Computed values

monoclinic Bi₂P₄O₁₃ (C2/c), n-type carriers; HSE06 + SOC; thermoelectric power at 300 K and a carrier density of 1e+18 cm⁻³: -667 uV/K; thermoelectric power at 300 K and a carrier density of 1e+19 cm⁻³: -468 uV/K; thermoelectric power at 300 K and a carrier density of 1e+20 cm⁻³: -269 uV/K; thermoelectric power at 300 K and a carrier density of 1e+21 cm⁻³: -69 uV/K
monoclinic Li₂NiO₃ (C2/m), free holes; r2SCAN+U + SOC; thermoelectric power at 300 K and a carrier density of 1e+18 cm⁻³: 671 uV/K; thermoelectric power at 300 K and a carrier density of 1e+19 cm⁻³: 473 uV/K; thermoelectric power at 300 K and a carrier density of 1e+20 cm⁻³: 278 uV/K; thermoelectric power at 300 K and a carrier density of 1e+21 cm⁻³: 109 uV/K
alpha-molybdenum trioxide (Pnma), n-type carriers; HSE06 + SOC; thermoelectric power at 300 K and a carrier density of 1e+18 cm⁻³: -600 uV/K; thermoelectric power at 300 K and a carrier density of 1e+19 cm⁻³: -402 uV/K; thermoelectric power at 300 K and a carrier density of 1e+20 cm⁻³: -212 uV/K; thermoelectric power at 300 K and a carrier density of 1e+21 cm⁻³: -60 uV/K
tetragonal CuGaCl₄ (P-42c), free holes; HSE06 + SOC (remark: The holes are so heavy that they may hop rather than move in bands, which the calculation assumes); thermoelectric power at 300 K and a carrier density of 1e+18 cm⁻³: 730 uV/K; thermoelectric power at 300 K and a carrier density of 1e+19 cm⁻³: 532 uV/K; thermoelectric power at 300 K and a carrier density of 1e+20 cm⁻³: 337 uV/K; thermoelectric power at 300 K and a carrier density of 1e+21 cm⁻³: 165 uV/K
orthorhombic NaCdAs (Pnma), n-type carriers; HSE06 + SOC; thermoelectric power at 300 K and a carrier density of 1e+18 cm⁻³: -89 uV/K; thermoelectric power at 300 K and a carrier density of 1e+19 cm⁻³: -35 uV/K
trigonal HgSnS (P3m1), free holes; r2SCAN + SOC (remark: The undoped crystal's own electrons and holes change the coefficient by 10 μV/K or more up to 10¹⁹ per cm³ at 600 K and up to 10¹⁹ at 900 K, and the second set's often at heavier doping and lower temperature too. Those values, of which some even have their sign reversed, hang on the gap, and on giving electrons and holes the same relaxation time. r2SCAN usually makes a gap too narrow. HSE06 gives these bands a gap of 0.62 eV); thermoelectric power at 300 K and a carrier density of 1e+18 cm⁻³: 524 uV/K; thermoelectric power at 300 K and a carrier density of 1e+19 cm⁻³: 326 uV/K; thermoelectric power at 300 K and a carrier density of 1e+20 cm⁻³: 137 uV/K; thermoelectric power at 300 K and a carrier density of 1e+21 cm⁻³: 28 uV/K
orthorhombic SrCuScTe₂S (Cmcm), n-type carriers; r2SCAN + SOC (remark: The undoped crystal's own electrons and holes change the coefficient by 10 μV/K or more up to 10¹⁸ per cm³ at 600 K and up to 10¹⁹ at 900 K, and the second set's often at heavier doping and lower temperature too. Those values hang on the gap, and on giving electrons and holes the same relaxation time. r2SCAN usually makes a gap too narrow. HSE06 gives these bands a gap of 0.90 eV); thermoelectric power at 300 K and a carrier density of 1e+18 cm⁻³: -416 uV/K; thermoelectric power at 300 K and a carrier density of 1e+19 cm⁻³: -225 uV/K; thermoelectric power at 300 K and a carrier density of 1e+20 cm⁻³: -79 uV/K; thermoelectric power at 300 K and a carrier density of 1e+21 cm⁻³: -30 uV/K
monoclinic MoO₂Br₂ (molybdenum dibromide dioxide) (Cc), n-type carriers; HSE06 + SOC; thermoelectric power at 300 K and a carrier density of 1e+18 cm⁻³: -574 uV/K; thermoelectric power at 300 K and a carrier density of 1e+19 cm⁻³: -376 uV/K; thermoelectric power at 300 K and a carrier density of 1e+20 cm⁻³: -179 uV/K; thermoelectric power at 300 K and a carrier density of 1e+21 cm⁻³: -59 uV/K
β-silver bismuth selenide, free holes; r2SCAN + SOC (remark: The undoped crystal's own electrons and holes change the coefficient by 10 μV/K or more up to 10¹⁸ per cm³ at 300 K, up to 10¹⁹ at 600 K and up to 10²⁰ at 900 K, and the second set's often at heavier doping and lower temperature too. Those values hang on the gap, and on giving electrons and holes the same relaxation time. r2SCAN usually makes a gap too narrow. HSE06 gives these bands a gap of 0.38 eV); thermoelectric power at 300 K and a carrier density of 1e+18 cm⁻³: 526 uV/K; thermoelectric power at 300 K and a carrier density of 1e+19 cm⁻³: 372 uV/K; thermoelectric power at 300 K and a carrier density of 1e+20 cm⁻³: 196 uV/K; thermoelectric power at 300 K and a carrier density of 1e+21 cm⁻³: 70 uV/K
WMoS4 (P-3m1), holes; HSE06 + SOC; thermoelectric power at 300 K and a carrier density of 1e+18 cm⁻³: 448 uV/K; thermoelectric power at 300 K and a carrier density of 1e+19 cm⁻³: 252 uV/K; thermoelectric power at 300 K and a carrier density of 1e+20 cm⁻³: 75 uV/K; thermoelectric power at 300 K and a carrier density of 1e+21 cm⁻³: 34 uV/K
orthorhombic WO₃ (tungsten trioxide) (Cmcm), free holes; r2SCAN + SOC; thermoelectric power at 300 K and a carrier density of 1e+18 cm⁻³: 726 uV/K; thermoelectric power at 300 K and a carrier density of 1e+19 cm⁻³: 528 uV/K; thermoelectric power at 300 K and a carrier density of 1e+20 cm⁻³: 330 uV/K; thermoelectric power at 300 K and a carrier density of 1e+21 cm⁻³: 135 uV/K
kilchoanite (tricalcium disilicate), free holes; r2SCAN + SOC (remark: The holes are so heavy that they may hop rather than move in bands, which the calculation assumes); thermoelectric power at 300 K and a carrier density of 1e+18 cm⁻³: 743 uV/K; thermoelectric power at 300 K and a carrier density of 1e+19 cm⁻³: 544 uV/K; thermoelectric power at 300 K and a carrier density of 1e+20 cm⁻³: 347 uV/K; thermoelectric power at 300 K and a carrier density of 1e+21 cm⁻³: 155 uV/K
cubic Bi₁₂TiO₂₀ (I23), n-type carriers; r2SCAN + SOC; thermoelectric power at 300 K and a carrier density of 1e+18 cm⁻³: -542 uV/K; thermoelectric power at 300 K and a carrier density of 1e+19 cm⁻³: -345 uV/K; thermoelectric power at 300 K and a carrier density of 1e+20 cm⁻³: -162 uV/K; thermoelectric power at 300 K and a carrier density of 1e+21 cm⁻³: -44 uV/K
kukharenkoite-(La) (Ba₂La(CO₃)₃F), n-type carriers; r2SCAN + SOC (remark: The electrons are so heavy that they may hop rather than move in bands, which the calculation assumes); thermoelectric power at 300 K and a carrier density of 1e+18 cm⁻³: -857 uV/K; thermoelectric power at 300 K and a carrier density of 1e+19 cm⁻³: -658 uV/K; thermoelectric power at 300 K and a carrier density of 1e+20 cm⁻³: -460 uV/K; thermoelectric power at 300 K and a carrier density of 1e+21 cm⁻³: -262 uV/K
triclinic BaAl₂GeS₆ (P1), free holes; HSE06 + SOC; thermoelectric power at 300 K and a carrier density of 1e+18 cm⁻³: 647 uV/K; thermoelectric power at 300 K and a carrier density of 1e+19 cm⁻³: 450 uV/K; thermoelectric power at 300 K and a carrier density of 1e+20 cm⁻³: 262 uV/K; thermoelectric power at 300 K and a carrier density of 1e+21 cm⁻³: 113 uV/K
monoclinic K₄Be₃O₅ (C2/c), free holes; HSE06 + SOC (remark: The holes are so heavy that they may hop rather than move in bands, which the calculation assumes); thermoelectric power at 300 K and a carrier density of 1e+18 cm⁻³: 775 uV/K; thermoelectric power at 300 K and a carrier density of 1e+19 cm⁻³: 577 uV/K; thermoelectric power at 300 K and a carrier density of 1e+20 cm⁻³: 378 uV/K; thermoelectric power at 300 K and a carrier density of 1e+21 cm⁻³: 181 uV/K
tetragonal CsLaNb₂O₇ (P4/mmm), n-type carriers; r2SCAN + SOC; thermoelectric power at 300 K and a carrier density of 1e+18 cm⁻³: -514 uV/K; thermoelectric power at 300 K and a carrier density of 1e+19 cm⁻³: -318 uV/K; thermoelectric power at 300 K and a carrier density of 1e+20 cm⁻³: -137 uV/K; thermoelectric power at 300 K and a carrier density of 1e+21 cm⁻³: -21 uV/K
orthorhombic LiSi₂N₃ (Cmc2₁), n-type carriers; HSE06 + SOC; thermoelectric power at 300 K and a carrier density of 1e+18 cm⁻³: -492 uV/K; thermoelectric power at 300 K and a carrier density of 1e+19 cm⁻³: -297 uV/K; thermoelectric power at 300 K and a carrier density of 1e+20 cm⁻³: -147 uV/K; thermoelectric power at 300 K and a carrier density of 1e+21 cm⁻³: -100 uV/K
Mg2OsH6 (Fm-3m), electrons; r2SCAN + SOC; thermoelectric power at 300 K and a carrier density of 1e+18 cm⁻³: -613 uV/K; thermoelectric power at 300 K and a carrier density of 1e+19 cm⁻³: -415 uV/K; thermoelectric power at 300 K and a carrier density of 1e+20 cm⁻³: -219 uV/K; thermoelectric power at 300 K and a carrier density of 1e+21 cm⁻³: -61 uV/K
orthorhombic Ag₅VO₄F₂ (Amm2), n-type carriers; r2SCAN + SOC (remark: The undoped crystal's own electrons and holes change the coefficient by 10 μV/K or more up to 10¹⁸ per cm³ at 900 K, and the second set's often at heavier doping and lower temperature too. Those values hang on the gap, and on giving electrons and holes the same relaxation time. r2SCAN usually makes a gap too narrow. HSE06 gives these bands a gap of 1.97 eV); thermoelectric power at 300 K and a carrier density of 1e+18 cm⁻³: -557 uV/K; thermoelectric power at 300 K and a carrier density of 1e+19 cm⁻³: -359 uV/K; thermoelectric power at 300 K and a carrier density of 1e+20 cm⁻³: -171 uV/K; thermoelectric power at 300 K and a carrier density of 1e+21 cm⁻³: -41 uV/K
MoCr2Si6 (C222), holes; HSE06 + SOC; thermoelectric power at 300 K and a carrier density of 1e+18 cm⁻³: 537 uV/K; thermoelectric power at 300 K and a carrier density of 1e+19 cm⁻³: 340 uV/K; thermoelectric power at 300 K and a carrier density of 1e+20 cm⁻³: 159 uV/K; thermoelectric power at 300 K and a carrier density of 1e+21 cm⁻³: 59 uV/K
monoclinic NaSbS2 (C2/c), holes; r2SCAN + SOC; thermoelectric power at 300 K and a carrier density of 1e+18 cm⁻³: 388 uV/K; thermoelectric power at 300 K and a carrier density of 1e+19 cm⁻³: 200 uV/K; thermoelectric power at 300 K and a carrier density of 1e+20 cm⁻³: 66 uV/K; thermoelectric power at 300 K and a carrier density of 1e+21 cm⁻³: 33 uV/K
monoclinic Y₂ScAlO₆ (P2₁/c), free holes; HSE06 + SOC; thermoelectric power at 300 K and a carrier density of 1e+18 cm⁻³: 576 uV/K; thermoelectric power at 300 K and a carrier density of 1e+19 cm⁻³: 379 uV/K; thermoelectric power at 300 K and a carrier density of 1e+20 cm⁻³: 199 uV/K; thermoelectric power at 300 K and a carrier density of 1e+21 cm⁻³: 97 uV/K
monoclinic NaCaSiO₃(OH) (P2₁), n-type carriers; HSE06 + SOC; thermoelectric power at 300 K and a carrier density of 1e+18 cm⁻³: -395 uV/K; thermoelectric power at 300 K and a carrier density of 1e+19 cm⁻³: -205 uV/K; thermoelectric power at 300 K and a carrier density of 1e+20 cm⁻³: -65 uV/K